Simulation summary

α-Si3N4 (P31c), O on N's site, site 6c at 0.0 0.69 0.04
functional: r2SCAN with HSE06 band edges
no-phonon line energy for hole trapping by the defect in charge state -1: 3.89 eV
relaxation energy E_rel (hole capture, initial charge -1): 1.37 eV
average phonon energy for hole capture in charge state -1: 83 meV
S (Huang–Rhys, lower bound) for h⁺ capture at q = -1: 16.5
classical NMP hole-capture barrier (initial charge state -1): 1.17 eV
emission peak energy for radiative hole capture in charge state -1: 2.53 eV

triclinic Y3BiO7 (P-1), Y self-interstitial
functional: r2SCAN with HSE06 band edges
remark: further charges may be stable
no-phonon line energy for electron trapping by the defect in charge state +2: 1.77 eV
lattice relaxation energy for electron capture by the +2 charge state: 1.08 eV
emission peak energy for radiative electron capture in charge state +2: 0.69 eV
300 K emission peak width (FWHM) for capture of a CBM electron by the +2 charge state: 0.63 eV

cubic Tl3VSe4 (I-43m), Pb-for-Tl substitution
functional: r2SCAN+rVV10 with HSE06 band edges
no-phonon line energy for hole trapping by the defect in charge state 0: 1.48 eV
relaxation energy E_rel (hole capture, initial charge 0): 0.20 eV
average phonon energy for hole capture in charge state 0: 23 meV
S (Huang–Rhys, lower bound) for h⁺ capture at q = 0: 8.6
classical NMP hole-capture barrier (initial charge state 0): 2.07 eV
emission peak energy for radiative hole capture in charge state 0: 1.28 eV

hexagonal Ba5V3O12F (P63/m), F-on-O antisite defect, lattice site 12i, frac. coords [0.09, 0.35, 0.58]
functional: r2SCAN with HSE06 band edges
remark: further charges may be stable
no-phonon line energy for hole trapping by the defect in charge state 0: 3.84 eV
relaxation energy E_rel (hole capture, initial charge 0): 1.26 eV
average phonon energy for hole capture in charge state 0: 70 meV
S (Huang–Rhys, lower bound) for h⁺ capture at q = 0: 18.0
classical NMP hole-capture barrier (initial charge state 0): 1.31 eV
emission peak energy for radiative hole capture in charge state 0: 2.57 eV

monoclinic Be2Sn2As3P (C2), O-for-P substitution
functional: r2SCAN with HSE06 band edges
remark: further charges may be stable
no-phonon line energy for electron trapping by the defect in charge state +1: 1.14 eV
lattice relaxation energy for electron capture by the +1 charge state: 0.34 eV
mean phonon energy of the q → q − 1 electron-capture transition with q = +1: 28 meV
lower bound to the Huang-Rhys S factor for electron capture at a centre in charge state +1: 11.9
classical energy barrier to non-radiative electron capture by the defect in charge state +1: 0.49 eV
emission peak energy for radiative electron capture in charge state +1: 0.81 eV

SrC2O2N2 (R3c), S on N's site, site 18b at 0.02 0.12 0.64
functional: r2SCAN with HSE06 band edges
no-phonon line energy for hole trapping by the defect in charge state 0: 3.70 eV
relaxation energy E_rel (hole capture, initial charge 0): 0.80 eV
average phonon energy for hole capture in charge state 0: 103 meV
emission peak energy for radiative hole capture in charge state 0: 2.90 eV
emission linewidth at room temperature for hole capture by the 0 charge state: 0.69 eV

tetragonal Ca2SiB2O7 (P-421m), N-for-O substitution, frac. coords [0.08, 0.18, 0.81], Wyckoff symbol 8f
functional: r2SCAN with HSE06 band edges
no-phonon line energy for electron trapping by the defect in charge state 0: 5.13 eV
lattice relaxation energy for electron capture by the 0 charge state: 1.33 eV
mean phonon energy of the q → q − 1 electron-capture transition with q = 0: 95 meV
lower bound to the Huang-Rhys S factor for electron capture at a centre in charge state 0: 14.1
classical energy barrier to non-radiative electron capture by the defect in charge state 0: 2.70 eV
emission peak energy for radiative electron capture in charge state 0: 3.79 eV

trigonal BiSiTe3 (P-31m), Se-for-Te substitution
functional: r2SCAN+rVV10 with HSE06 band edges
no-phonon line energy for hole trapping by the defect in charge state -2: 0.94 eV
relaxation energy E_rel (hole capture, initial charge -2): 0.33 eV
average phonon energy for hole capture in charge state -2: 14 meV
S (Huang–Rhys, lower bound) for h⁺ capture at q = -2: 23.5
classical NMP hole-capture barrier (initial charge state -2): 0.28 eV
emission peak energy for radiative hole capture in charge state -2: 0.61 eV

monoclinic SrLaMgTaO6 (Pc), Zr-for-La substitution
functional: r2SCAN with HSE06 band edges
no-phonon line energy for hole trapping by the defect in charge state 0: 4.74 eV
relaxation energy E_rel (hole capture, initial charge 0): 1.02 eV
average phonon energy for hole capture in charge state 0: 68 meV
S (Huang–Rhys, lower bound) for h⁺ capture at q = 0: 15.1
classical NMP hole-capture barrier (initial charge state 0): 3.37 eV
emission peak energy for radiative hole capture in charge state 0: 3.71 eV

GaAl4P5 (Imm2), interstitial P
functional: r2SCAN with HSE06 band edges
no-phonon line energy for hole trapping by the defect in charge state 0: 1.27 eV
relaxation energy E_rel (hole capture, initial charge 0): 1.00 eV

β-trigermanium tetranitride (P63/m), missing N atom, Wyck. 6h, x/a = 0.33, y/b = 0.3, z/c = 0.25
functional: r2SCAN with HSE06 band edges
no-phonon line energy for hole trapping by the defect in charge state 0: 2.33 eV
relaxation energy E_rel (hole capture, initial charge 0): 1.17 eV
average phonon energy for hole capture in charge state 0: 39 meV
classical NMP hole-capture barrier (initial charge state 0): 0.29 eV
emission peak energy for radiative hole capture in charge state 0: 1.16 eV
emission linewidth at room temperature for hole capture by the 0 charge state: 0.63 eV

α-V2O5 (Pmmn), Ti on V's site
functional: r2SCAN+rVV10 with HSE06 band edges
no-phonon line energy for electron trapping by the defect in charge state 0: 1.95 eV
lattice relaxation energy for electron capture by the 0 charge state: 1.17 eV
mean phonon energy of the q → q − 1 electron-capture transition with q = 0: 72 meV
lower bound to the Huang-Rhys S factor for electron capture at a centre in charge state 0: 16.3
emission peak energy for radiative electron capture in charge state 0: 0.78 eV